With PET-MAD, harmonic, at constant volume, on a structure that the potential relaxed and DFT didn't, we obtain for Nb5Si2 [P21/m] a harmonic heat capacity at 298 K by a learned potential of 156.1 J/(mol K).

Calculations on Al₂GeO₅ [C2/c] with a learned potential, harmonic, at constant volume, without any electrons' part, on a structure that the potential relaxed and DFT didn't yield a harmonic heat capacity at 298 K by a learned potential of 127.2 J/(mol K).

With a learned potential, harmonic, at constant volume, without any electrons' part, on a structure that the potential relaxed and DFT didn't, we obtain for OsP₃Ru₂Ti₃ [Amm2] a harmonic heat capacity at 298 K by a learned potential of 198.0 J/(mol K).

With a learned potential, harmonic, at constant volume, without any electrons' part, on a structure that the potential relaxed and DFT didn't, we obtain for Ru₄Si₃Ti [I4₁/amd] a harmonic heat capacity at 298 K by a learned potential of 175.2 J/(mol K).

With a learned potential, harmonic, at constant volume, without any electrons' part, on a structure that the potential relaxed and DFT didn't, we obtain for CsHf6Zr3N12 [P31m] a harmonic heat capacity at 298 K by a learned potential of 422 J/(mol K).

With PET-MAD, harmonic, at constant volume, on a structure that the potential relaxed and DFT didn't, we obtain for SnSi2O5 [C2] a harmonic heat capacity at 298 K by a learned potential of 133.6 J/(mol K).

Calculations on CaO₄S [P2₁/c] with a learned potential, harmonic, at constant volume, without any electrons' part, on a structure that the potential relaxed and DFT didn't yield a harmonic heat capacity at 298 K by a learned potential of 97.2 J/(mol K). Experiment gives CaO4S (anhydrite, Cmcm) a heat capacity of 97.65 J/(mol K) (298 K).

With a learned potential, harmonic, at constant volume, without any electrons' part, on a structure that the potential relaxed and DFT didn't, we obtain for Ba₃Ge₂P₄ [P2₁/c] a harmonic heat capacity at 298 K by a learned potential of 208.8 J/(mol K).